First-principles data

| formula | symmetry | system | method | remark | magnetic moment [μ_B/atom] | experiment |
|---|---|---|---|---|---|---|
| K2Zn(SeO3)2 | R-3m | - | r²SCAN+rVV10 | - | 0.00 | - |
| Cd2Rb | Fd-3m | - | r2SCAN | - | 0.00 | - |
| α-F3Fe | - | - | r²SCAN+rVV10 | - | 0.00 | - |
| Mn2MoO6Ta | R3 | - | r²SCAN+U | - | 0.70 | - |
| Li3Pt2H3 | I4/mmm | - | PBEsol | - | 0.00 | - |
| GeS3Sn | P21/c | - | r²SCAN+rVV10 | - | 0.00 | - |
| As5BiSi4 | P-3m1 | - | r2SCAN | - | 0.00 | - |
| KMgP | P213 | - | r²SCANh | - | 0.00 | - |
| AuHPd3 | Pm-3m | - | PBE | - | 0.00 | - |
| AuDySi | P63mc | - | r2SCAN | 4f moments left out | 0.00 | - |
| AlCo2Ta | P4/mmm | on the lattice of TaRu2Al | PBEsol | - | 0.50 | unstrained AlCo2Ta (phase not stated): saturation moment per atom 0.375 μB (at 4.2 or 5 K) |
| marcasite-type CrSb2(001) surface | - | 4.7 Å film | r2SCAN | not the ground state | 1.14 | - |
| Cu5Ge5Sc3Y2 | R3m | - | r2SCAN | - | 0.00 | - |
| Cs3AlCl6 | C2/m | - | r²SCAN+rVV10 | - | 0.00 | - |
| LuO3Rb3 | C2/m | - | HSE06 | - | 0.00 | - |
| TlAu2(CN)3 | R3m | - | r2SCAN | - | 0.00 | - |
| CaTl3 | I4/mmm | - | r2SCAN | - | 0.00 | - |
| Mg2S5Y2 | Cmcm | - | r²SCAN+rVV10 | - | 0.00 | - |
| B5PRu4 | P-6m2 | - | r2SCAN | - | 0.00 | - |
| B10Mn3 | C2/m | - | r2SCAN | - | 0.00 | - |
| BiZr3 | Pm-3n | - | r2SCAN | - | 0.00 | - |
| Cs2AgGaBr6 | P-3m1 | - | HSEsol | - | 0.00 | - |
| As4Cu2Rb | Fddd | - | r²SCAN+rVV10 | - | 0.00 | - |
| CsLiIr4B4 | P4/mmm | - | PBE | - | 0.00 | - |